With r²SCAN, we obtain for Li₂SnP₂O₇ (P1̄, triclinic) a conventional cell volume of 301.4 Å³ and a number of atoms in the cell of 24.
Calculations on Pb2HfO6 (Pbcn) with HSE06+D3 yield a conventional cell volume (36 atoms) of 460.8 Å³.
With r²SCAN, we obtain for AgC₄N₃ (R3̄c, rhombohedral) a conventional cell volume (hexagonal axes) of 648.0 Å³ and a number of formula units Z of 6.
Calculations on intermetallic Fe₃Pt₄Ni₂ (C2/m, monoclinic) with EAM (force field) yield a conventional cell volume of 223.8 Å³, a number of formula units Z of 2 and a volume per atom of 12.43 Å³.
Calculations on HgI2Br (P1) with HSE06+D3 yield a conventional cell volume (8 atoms) of 333.8 Å³.
With r²SCAN, we obtain for intermetallic Ti₃WAl (C2/m, monoclinic) a conventional cell volume (Z = 4) of 328.2 Å³ and a volume per atom of 16.41 Å³.
With PBE+D2, we obtain for Mn₂PI (P6̄m2, hexagonal) (remark: not the ground state) a conventional cell volume (Z = 1) of 73.03 Å³.
With r²SCAN+U, we obtain for Li₂NiSn₃O₈ (lithium nickel tin oxide) (R3̄m, rhombohedral) a conventional cell volume (hexagonal axes) of 496.9 Å³ and a number of formula units Z of 3.
With HSEsol, we obtain for NaAg₇Mg₁₆Al₈Te₃₂ (I4̄2m, tetragonal) a conventional cell volume (128 atoms) of 4054 Å³.
Calculations on intermetallic Sc₂CoAg (P4/mmm, tetragonal) with HSE12s yield a conventional cell volume of 75.16 Å³ and a number of atoms in the cell of 4.
Calculations on Rb₂CuPo₂ (Ibam, orthorhombic) with r²SCAN yield a conventional cell volume of 807.1 Å³ and a number of atoms in the cell of 20.
Calculations on SnO₂ (tin oxide) (P3̄m1, trigonal) with optB88-vdW yield a conventional cell volume of 41.32 Å³ and a number of atoms in the cell of 3.
With r²SCAN, we obtain for BaAu₂SnTe₄ (barium gold tin telluride) (I222, orthorhombic) a conventional cell volume (Z = 2) of 570.1 Å³.
Calculations on intermetallic AuIn (P3m1, trigonal) with PBE yield a conventional cell volume of 96.53 Å³ and a number of atoms in the cell of 4.
With PBEsol, we obtain for intermetallic FeGa₂ (Pmmm, orthorhombic) a conventional cell volume (Z = 1) of 44.33 Å³.
Calculations on B31 NiSi with PET-OMat-S (machine-learned potential) yield a conventional cell volume of 96.93 Å³ and a number of formula units Z of 4.